Crystal	Symmetry	Theory	Remark	Result
NbMg5O6	C2/m, No. 12	r2SCAN+rVV10	doubtful: a missing or small moment may come from starting with too little spin, or none	unit cell volume 233.3 Å³; number of atoms in the cell 24
TiZrHfGeO8	I-4, No. 82	SevenNet-0 (machine-learned potential)	-	cell volume V (Z = 2) 259.4 Å³
Y5Sm11O24	P1, No. 1	r²SCAN	-	volume of the conventional unit cell 635.6 Å³; number of atoms in the cell 40
HfZn2GeO6	R3, No. 146	PBEsol	-	conventional cell volume (hexagonal axes) 314.4 Å³; number of atoms in the cell 30; volume per atom 10.48 Å³
CoSbO3	Pca21, No. 29	r2SCAN+U+rVV10	-	unit cell volume 487.2 Å³; number of formula units Z 8; volume per atom 12.18 Å³
zinkosite (ZnSO4)	-	PBE	-	cell volume V (Z = 4) 288.2 Å³; volume per atom 12.01 Å³
SeP2O6F2	P-3	r2SCAN+D3(BJ)	-	conventional cell volume (Z = 1) 141.4 Å³; volume per atom 12.85 Å³
K3SeF	Pnma, No. 62	r2SCAN+rVV10	-	volume of the unit cell (Z = 4) 519.2 Å³
Sr2NCl	R-3m	PBEsol	-	volume of the conventional unit cell (hexagonal axes, 12 atoms) 268.0 Å³
Hg4SeS3	Amm2	r²SCAN	-	unit cell volume 452.1 Å³; number of formula units Z 2
Co4Fe8Y	I4/mmm, No. 139	r²SCAN	-	volume of the unit cell (26 atoms) 335.7 Å³
CaF2	Fm-3m	r²SCAN	-	cell volume V 160.9 Å³; number of atoms in the cell 12